Computed values

At the r2SCAN level, a self-trapped hole in NaLuS2 [R-3m] (remark: no self-trapped carrier was found) shows an energy gain upon self-trapping of 0.00 eV. At the r2SCAN level, an excess electron self-trapped as a small polaron in monoclinic RbZn(HSeO<sub>3</sub>)<sub>2</sub>Cl [P2/c] shows an energy gain upon self-trapping of 1.85 eV, an energy level below the conduction band minimum of 4.30 eV, a distortion energy E<sub>dist</sub> of 2.45 eV and a hopping barrier of 1.20 eV. At the r2SCAN level, a self-trapped electron in Ag2InAlO4 [P-3m1] (remark: no self-trapped carrier was found) shows an energy gain upon self-trapping of 0.00 eV. According to r2SCAN+rVV10, a self-trapped hole in alpha-Mg3Bi2 [P-3m1] (remark: no self-trapped carrier was found) has an energy gain upon self-trapping of 0.00 eV. At the r2SCAN+rVV10 level, a self-localized hole in olivine-type Ca<sub>2</sub>SiSe<sub>4</sub> shows an energy gain upon self-trapping of 0.12 eV, an energy level above the valence band maximum of 0.66 eV and a distortion energy E<sub>dist</sub> of 0.54 eV. According to r2SCAN+rVV10, a self-trapped hole in zinc-blende GaSb [F-43m] (remark: no self-trapped carrier was found) has an energy gain upon self-trapping of 0.00 eV. According to r2SCAN+rVV10, a self-localized hole in monoclinic C<sub>8</sub>H<sub>12</sub>Br<sub>2</sub>O<sub>4</sub> [P2<sub>1</sub>/c] has an energy gain upon self-trapping of 0.22 eV, an energy level above the valence band maximum of 0.60 eV, a distortion energy E<sub>dist</sub> of 0.38 eV and a hopping barrier of 0.04 eV. At the r2SCAN level, an excess electron self-trapped as a small polaron in rhombohedral Sr<sub>6</sub>CaZr(BO<sub>3</sub>)<sub>6</sub> [R-3] shows an energy gain upon self-trapping of 1.22 eV, an energy level below the conduction band minimum of 2.52 eV and a distortion energy E<sub>dist</sub> of 1.30 eV.